Calculated properties

## B₅F₃Ga₆O₁₅ (No. 176)
DFT (r2SCAN) results
shear modulus: 80.1 GPa
tensile modulus: 204 GPa
transverse contraction ratio: 0.28
density: 4.55 g/cm3
bulk modulus −V(∂P/∂V): 152 GPa
Ranganathan–Ostoja-Starzewski anisotropy index: 0.20

## Ca3NiIn3Si2 (P-62m)
DFT (r2SCAN) results
shear modulus: 44.0 GPa
tensile modulus: 107 GPa
transverse contraction ratio: 0.22
density: 4.87 g/cm3
bulk modulus −V(∂P/∂V): 63.5 GPa
Ranganathan–Ostoja-Starzewski anisotropy index: 0.37

## Y2IrGe2 (C2/m)
DFT (r2SCAN) results
shear modulus: 58 GPa
tensile modulus: 148 GPa

## AsMnO₆Sc (No. 149)
r²SCAN+U results
shear modulus: 107 GPa
tensile modulus: 271 GPa

## FePt₃Zn (No. 15)
DFT (r2SCAN) results
shear modulus: 64.2 GPa
tensile modulus: 175 GPa
transverse contraction ratio: 0.36
density: 16.3 g/cm3
bulk modulus −V(∂P/∂V): 212 GPa
Ranganathan–Ostoja-Starzewski anisotropy index: 1.7

## AsO₅Sb (No. 19)
DFT (r2SCAN) results
shear modulus: 46 GPa
tensile modulus: 112 GPa

## Ag₄AlIn₂ (No. 8)
DFT (r2SCAN) results
shear modulus: 14.9 GPa
tensile modulus: 42.2 GPa
transverse contraction ratio: 0.41
density: 8.65 g/cm3
bulk modulus −V(∂P/∂V): 79.5 GPa
Ranganathan–Ostoja-Starzewski anisotropy index: 4.1

## BN₃ScZr₃ (No. 221)
DFT (r2SCAN) results
shear modulus: 170 GPa
tensile modulus: 407 GPa